(010) K₂Fe(SO₄)F₃ surface [Pbcn], terminated by 2 O over S, 2 O, 2 K, F and 2 F; r²SCAN+U; magnetization integrated within the sphere around each topmost Fe atom 4.01 Bohr magnetons
(001) Sc₃FeSi₃ surface [C2/m], terminated by ScSi over Sc; DFT (r2SCAN); magnetization integrated within the sphere around each topmost Fe atom 1.75 Bohr magnetons
(100) PuIr₂Si₂ surface [P4/nmm], terminated by PuIr₂Si₂ over PuIr₂Si₂; DFT (r2SCAN); magnetization integrated within the sphere around each topmost Pu atom 5.00 Bohr magnetons
(101̄0) beta-Mn₃Al₉Si surface, terminated by 2 Al over 2 Al and Mn; DFT (r2SCAN); magnetization integrated within the sphere around each topmost Mn atom 3.32 Bohr magnetons
(010) Sr₂LuIrO₆ surface [P2₁/c], terminated by O over O and Sr; DFT (r2SCAN); magnetization integrated within the sphere around each topmost Ir atom 0.72 Bohr magnetons
(011̄2) CrWF₆ surface [R3̄], terminated by F over 2 F; r²SCAN+U; magnetization integrated within the sphere around each topmost Cr atom 3.05 Bohr magnetons; magnetization integrated within the sphere around each topmost W atom 0.83 Bohr magnetons
EuAsO4 [I41/amd], (100) surface, ending in O over EuAsO2; DFT (r2SCAN); magnetization integrated within the sphere around each topmost Eu atom 5.98 Bohr magnetons
(001) MgFe₂O₄ surface [Imma], terminated by a half-occupied layer of Fe₂O₄ over Fe; r²SCAN+U; magnetization integrated within the sphere around each topmost Fe atom 3.49 Bohr magnetons
Gd6MoO12 [R-3], (11-20) surface, ending in Gd over O; DFT (r2SCAN); magnetization integrated within the sphere around each topmost Gd atom 6.74 Bohr magnetons